Computed values

At the r2SCAN level, AlTi3 [Pmmn, #59] shows a unit cell volume of 133.1 Å³, a number of formula units Z of 2 and a volume per atom of 16.64 Å³.
At the r2SCAN level, AuRhS2 [R-3m, #166] shows a cell volume (hexagonal axes, Z = 3) of 227.9 Å³.
According to HSE12s, As4BeGe2Mg [I-4, #82] has a volume of the conventional unit cell (16 atoms) of 353.5 Å³.
According to r2SCAN, Zr3Mn2 [C2/c] has a unit cell volume (20 atoms) of 397.8 Å³ and a volume per atom of 19.89 Å³.
At the PBE+U level, CrF2O3W [P21/m, #11] shows a volume of the conventional unit cell (Z = 2) of 198.8 Å³.
According to HSE06, Br2Cl2MgNa2 [Cmmm, #65] has a unit cell volume of 368.5 Å³ and a number of atoms in the cell of 14.
At the r2SCAN level, ScNiLiAl [Imm2] shows a cell volume V (8 atoms) of 116.4 Å³ and a volume per atom of 14.55 Å³.
At the PET-OMat-S (machine-learned potential) level, HfSe [P63/mmc, #194] shows a unit-cell volume (4 atoms) of 77.32 Å³.
According to r2SCAN, Zr2PdPt5 [Pbam] has a unit cell volume of 259.4 Å³ and a number of formula units Z of 2.
According to r2SCAN, H4LiY [I41/a, #88] has a unit-cell volume (24 atoms) of 261.8 Å³.
At the r2SCAN level, ordered La7In0.5Al0.5 [P4/mmm, #123] shows a cell volume V (16 atoms) of 555.4 Å³ and a volume per atom of 34.71 Å³.
At the SCAN+rVV10 level, ScRhSe [F-43m] shows a unit-cell volume (12 atoms) of 219.2 Å³.
At the PBEsol level, Bi4Ge3In4Sn [Cm, #8] shows a unit-cell volume of 616.8 Å³, a number of atoms in the cell of 24 and a volume per atom of 25.70 Å³.
According to PBEsol, BaMgOPb2 [P4/mmm, #123] has a unit cell volume of 132.2 Å³ and a number of formula units Z of 1.
According to r2SCAN+rVV10, Cs2IPrTe2 [P-3m1, #164] has a volume of the conventional unit cell (6 atoms) of 271.6 Å³.
At the PW91 level, GeTa [F-43m, #216] shows a unit-cell volume of 200.1 Å³ and a number of formula units Z of 4.
At the PBE level, ordered Al0.75Ga0.25As [P-43m, #215] shows a unit-cell volume (8 atoms) of 189.5 Å³.
According to PBEsol, Pb2SeTe [Pmc21, #26] has a unit cell volume of 250.2 Å³ and a number of formula units Z of 2.
At the PBE+D3(BJ) level, Se4SnTa [P-6m2, #187] shows a conventional cell volume of 136.6 Å³, a number of formula units Z of 1 and a volume per atom of 22.76 Å³.
At the r2SCAN level, NbSiTi [I4/mmm, #139] shows a unit cell volume of 188.9 Å³ and a number of formula units Z of 4.
According to r2SCAN, Hf3ScTi2 [P-62m, #189] has a conventional cell volume (Z = 1) of 126.6 Å³.
At the HSE06 level, O4SbSc [I41/a, #88] shows a volume of the unit cell (24 atoms) of 266.5 Å³.
According to r2SCAN, Ag3La2GaO6 [C2/m] has a unit cell volume (Z = 2) of 398.7 Å³.
At the PBEsol level, BaCuZr [P4/nmm, #129] shows a unit cell volume of 157.6 Å³ and a number of atoms in the cell of 6.
At the r2SCAN level, Li2SrTiO4 [Ama2] shows a cell volume V of 385.6 Å³ and a number of formula units Z of 4.
According to rVV10, RhAlBr6 [C2] has a cell volume V of 431.9 Å³ and a number of formula units Z of 2.
At the MACE-MPA-0 (machine-learned potential) level, AgBaZn2 [Fm-3m, #225] shows a unit cell volume of 411.5 Å³ and a number of atoms in the cell of 16.
According to HSE06, Mg2Pb3S3Se2 [R-3m, #166] has a cell volume (hexagonal axes) of 720.8 Å³ and a number of formula units Z of 3.
According to r2SCAN+rVV10, Br3InTl2 [P-3m1, #164] has a volume of the conventional unit cell of 183.5 Å³, a number of formula units Z of 1 and a volume per atom of 30.58 Å³.
According to PBE, gupeiite (Fe3Si) has a volume of the unit cell (Z = 4) of 177.8 Å³ and a volume per atom of 11.11 Å³.
At the GFN1-xTB (tight binding) level, AsGa4N3 [Pmm2, #25] shows a volume of the unit cell of 121.7 Å³, a number of atoms in the cell of 8 and a volume per atom of 15.21 Å³.
At the r2SCAN level, Cs2AuBr [Cmcm] shows a unit cell volume of 720.7 Å³ and a number of atoms in the cell of 16.